Ni1 O8 Re2 (C2/m, No. 12) / r2SCAN+U+rVV10 / exfoliation energy: 23.1 meV/Å² / exfoliation energy: 58 meV/atom / exfoliation energy without relaxing the layer: 30.0 meV/Å²
Pt2 Ta5 (I4/mmm, No. 139) / HISS / density of states within about 0.2 eV of the Fermi level: 0.580 states/eV per atom
orthorhombic NdCoO3, at 300 kelvin / r2SCAN+U / lattice thermal conductivity: 6.5 W/(m K) / isotopically pure lattice thermal conductivity: 6.6 W/(m K) / lattice thermal conductivity in 100 nm grains: 4.0 W/(m K) / lattice thermal diffusivity: 2.2 mm²/s / isochoric heat capacity: 2.96 MJ/(m³ K) / heat capacity weighted anharmonic linewidth percent of frequency: 2.1
cubic SrTiO3 (Pm-3m, No. 221), +1.5% [001]/[110] shear strain / r²SCAN / onset of strong absorption (10 per μm): 3.060 eV / reflectance at 589 nm: 18.97 % / refractive index at 589 nm: 2.543 / extinction coefficient at 589 nm: 0.000 / refractive index at 193 nm: 1.642 / extinction coefficient at 193 nm: 0.817; vs experimental value: unstrained SrTiO3 (cubic, Pm-3m): refractive index 2.38 (at 656.3 nm)
α-quartz SiO2, pair made of C incorporated on the O sublattice and F incorporated on the O sublattice / r²SCAN (remark: the host may rearrange around C_O–F_O(+3); C_O–F_O(+3) may not be converged) / metastable transition level above valence band (+3/+2): 0.30 eV
Ag1 Ga1 Ge2 O6 (C2/c, No. 15) / r²SCAN / mean Bader basin volume (Ag): 19.2 Å³ / mean Bader basin volume (Ga): 9.1 Å³ / mean Bader basin volume (Ge): 7.9 Å³ / mean Bader basin volume (O): 15.9 Å³
Fe6 Ni1 Rh5 (Immm, No. 71) / r2SCAN+SOC / orbital moments (spins along b, Ni): 0.039 μB / orbital moments (spins along c, Ni): 0.044 μB
C16H16N2OS (P-1, No. 2) / r2SCAN+rVV10 / quadrupole coupling size (S): 34.0 MHz / highest NQR line (S): 19.3 MHz
Ni1 Ru1 Sc6 (I4/mmm, No. 139) / r²SCAN / electrons per atom (filled shells, Sc 3d): 1.9 / band centre from the Fermi level (filled shells, Sc 3d): -1.38 eV / electrons per atom (filled shells, Ni 3d): 8.8 / band centre from the Fermi level (filled shells, Ni 3d): -2.44 eV / electrons per atom (filled shells, Ru 4d): 7.6 / band centre from the Fermi level (filled shells, Ru 4d): -2.33 eV
Cl6 Na1 Rb2 Y1 (P21/c, No. 14) / r2SCAN+rVV10 / energy above hull: 0.0 meV/atom / cohesive energy: 3.99 eV/atom / density: 2.85 g/cm³
Co2ZnGe (Fm-3m), (100) surface, ending in half a plane of ZnGe over 2 Co / r²SCAN / work function: 4.28 eV
Al2 As4 Ca3 (C2/c, No. 15) / r²SCAN / energy of formation: -1.15 eV/atom
Na1 P2 S6 Y1 (P-1, No. 2) / r²SCAN / static permittivity: 9.6
Al2 Ga5 Sb7 (I-4m2, No. 119) / LAK / hole mass (harmonic mean over directions): 0.122 m_e
Ni1 P1 Si1 (F-43m, No. 216), using the NiAlP cell parameters / r²SCAN / mean distance to the nearest neighbour: 2.352 Å / mean distance from the Si site to its 4 nearest neighbours: 2.352 Å
Cd3 Te5 Zn2 (I-4m2, No. 119) / vdW-DF2 / lowest optical phonon at the zone centre (negative if imaginary): 30.67 cm⁻¹
Br12 Cd1 Mn5 (C2/m, No. 12) / r2SCAN+U+rVV10 / electron mass (along b): 1.2 m_e / electron mass (along a): 1.2 m_e / electron mass (normal to the ab plane): 22 m_e
Cs2 F6 K1 Ni1 (I4/mmm, No. 139) / r2SCAN+U / electrons per atom (filled shells, Cs 5p): 5.9 / band centre from the valence band top (filled shells, Cs 5p): -5.64 eV / electrons per atom (filled shells, K 3p): 6.0 / band centre from the valence band top (filled shells, K 3p): -10.95 eV / electrons per atom (filled shells, Ni 3d): 7.9 / band centre from the valence band top (filled shells, Ni 3d): -3.18 eV
MgHfNi2Bi2 (I-42d) / HSE06+SOC / undoped conductivity over relaxation time (a, 300 K): 0.016 ×10¹⁸ per Ω m s / undoped conductivity over relaxation time (a, 600 K): 0.55 ×10¹⁸ per Ω m s / undoped conductivity over relaxation time (a, 900 K): 2.3 ×10¹⁸ per Ω m s / undoped conductivity over relaxation time (c, 300 K): 0.024 ×10¹⁸ per Ω m s / undoped conductivity over relaxation time (c, 600 K): 0.66 ×10¹⁸ per Ω m s / undoped conductivity over relaxation time (c, 900 K): 2.4 ×10¹⁸ per Ω m s
Y6SeO12 (R-3), interstitial H / r2SCAN with HSE06 band edges / zero phonon line (hole capture at charge -1): 2.08 eV / relaxation energy (hole capture at charge -1): 0.76 eV / mean phonon energy (hole capture at charge -1): 59 meV / lower bound on the Huang Rhys factor (hole capture at charge -1): 12.9 / classical barrier to nonradiative capture (hole capture at charge -1): 0.57 eV / emission peak if radiative (hole capture at charge -1): 1.31 eV
glassy Si-Ca-O (cation ratio Si:Ca = 70:30) / r2SCAN+rVV10 (remark: a learned potential made the glass) / mean Born charge (Ca): 2.33 e / mean Born charge (O): -1.69 e / mean Born charge (Si): 3.14 e
C7H5CuN4S (P21/c) / HSE / calculated least direct gap: 2.56 eV / calculated band gap with spin-orbit coupling: 2.50 eV
Ag1 Au1 Ca1 Y1 (F-43m, No. 216) / r²SCAN / calculated band gap with spin-orbit coupling: 0.00 eV
O5 Si2 Sn1 (I41/amd, No. 141) / r2SCAN+rVV10 / density: 4.22 g/cm³ / energy above competing phases: 311 meV/atom / cohesive energy: 5.76 eV/atom